Computed values

| Formula | Space group | System | Theory | Remark | Result | experimental value |
|---|---|---|---|---|---|---|
| Ba₃SbBO₃ | P6₃/mmc | absolute temperature 300 K | r²SCAN+rVV10 | - | median free path ℓ of the phonons that carry heat 26 nm; median group velocity v_g of the heat carriers 2.0 km/s; thermal-conductivity-weighted median phonon lifetime 11 ps | - |
| Y₂Ni₃CuGa₄ | P4̄m2 | - | r2SCAN | - | Im ε_inter at ħω = 3 eV 8.4; Im ε_inter at ħω = 5 eV 6.9 | - |
| MnAlSi | Pnma | - | r²SCAN with spin–orbit coupling | The undoped crystal's own electrons and holes change the coefficient by 10 μV/K or more up to 10¹⁸ per cm³ at 600 K and up to 10¹⁹ at 900 K, and the second set's often at heavier doping and lower temperature too. Those values, of which some even have their sign reversed, hang on the gap, and on giving electrons and holes the same relaxation time | intrinsic σ/τ at 600 K 0.0064 ×10¹⁸ per Ω m s; intrinsic σ/τ at 900 K 0.16 ×10¹⁸ per Ω m s | - |
| interface between nickel disilicide and silicon(110), with S segregated at the interface | - | - | r2SCAN | - | interface energy 0.75 J m-2 | - |
| MnFe₃Al₂ | Cmmm | - | r2SCAN | - | d ln M/d ln V 0.95; bulk modulus of elasticity 127 GPa | - |
| MoWO₅ | Amm2 | - | PBEsol | - | volume per atom 13.0 Å³/atom | - |
| Ir2RhNi | I-4m2 | - | PBEsol | - | lowest zone-centre optic mode frequency (negative when imaginary) 146.4 cm⁻¹ | - |
| K2TiSi3O9 | R3 | - | r2SCAN | - | energy offset between the first and second valence bands 0.03 eV | - |
| LiTa₆C₆F₂ | P4̄m2 | - | r2SCAN | - | volume per atom 11.3 Å³/atom | - |
| ordered Hf₀.₂₅Zr₀.₇₅Bi | Pmmn | - | r²SCAN+rVV10 | - | ω_p 4.04 eV; r.m.s. Fermi speed 5.39 ×10⁵ m/s; bulk resistivity × electron mean free path 17.6 ×10⁻¹⁶ Ω m²; minimum plasma energy ħω_p 2.63 eV; maximum plasma frequency 4.71 eV; ρ_0λ along the best axis 13.5 ×10⁻¹⁶ Ω m² | - |
| Zr3Ti3CoAs2 | P-62m | - | r2SCAN | - | incompressibility 143 GPa | - |
| La₃Pd₂Sn₃ | Cmcm | - | r2SCAN | metallic, and in good metals electrons carry most of the heat | B/G ratio 1.99; longitudinal wave velocity 3.93 km/s; shear wave velocity 2.16 km/s; mean sound speed 2.41 km/s; Debye characteristic temperature 240 K; minimum lattice thermal conductivity κ_min 0.51 W/(m K) | - |
| HfPd | Cmcm | - | PET-MAD-S 1.6 (machine-learned potential) | - | lowest zone-centre optic mode frequency (negative when imaginary) 99.74 cm⁻¹ | - |
| TeO3 | P6322 | - | r²SCAN shifted to the HSE06 gap | - | ordinary index n_o at 589 nm (E ⊥ c) 2.32; n (E ∥ c, λ = 589 nm) 2.37 | - |
| TiWGe₂Si₂ | C2 | - | HSE06 | - | enthalpy of formation -0.27 eV/atom | - |
| YNi₂RhB | P4/mmm | - | r2SCAN | - | incompressibility 169 GPa | - |
| LiYF4 | I41/a | - | r2SCAN | - | m*_DOS (electrons) 16 mₑ; N_C (300 K) 1.7e+21 cm^-3; energy separation to the next conduction band 0.00 eV; valence-band hole effective mass 12 mₑ; hole DOS effective mass 21 mₑ; effective density of states at the valence band edge at room temperature 2.4e+21 cm^-3 | - |
| BaZn₂Si₂ | I4/mmm | (100)-oriented surface, film 8.9 angstroms in thickness | BEEF-vdW | - | electron work function 3.42 eV | - |
| cubic ZrOS | - | - | r2SCAN | - | F_vib including zero-point energy at 50 K 56 meV/atom; F_vib including zero-point energy at 100 K 55 meV/atom; F_vib including zero-point energy at 200 K 45 meV/atom; F_vib including zero-point energy at 298 K 27 meV/atom; F_vib including zero-point energy at 600 K -65 meV/atom; F_vib including zero-point energy at 1000 K -245 meV/atom | - |
| LuCo₁₅Ga₁₆ | Fm3̄m | - | r2SCAN | - | max. atomic moment 1.18 Bohr magnetons; saturation magnetisation μ_0M_s 0.06 T; spin polarization ratio at the Fermi energy (absolute value) 17 % | - |
| Au3Cu | P4/mmm | - | r2SCAN | - | phonon-limited basal-plane resistivity at room temperature 3.123 uOhm cm; e-ph resistivity at room temperature (I ∥ c) 3.554 uOhm cm; electron-phonon coupling parameter 0.220; electron mean free path at room temperature 27.43 nm | Au3Cu (disordered fcc (A1), Fm-3m): resistivity = 2.3 μΩ cm (298 K, phonon part only, residual resistivity subtracted) |
| TaMnSi4 | P4/mmm | - | r2SCAN | - | enthalpy of formation -0.26 eV/atom | - |
| Eu₃B₈O₁₆ | P1̄ | - | HSE06 | - | theoretical spin-resolved band gap (one channel) 7.31 eV | - |
| La₂CuZnO₆ | R3̄ | - | r2SCAN | - | width of the photon-energy range with hyperbolic dispersion 0.00 eV; mean imaginary part of the interband dielectric function from 800 to 2500 nm 8.5 | - |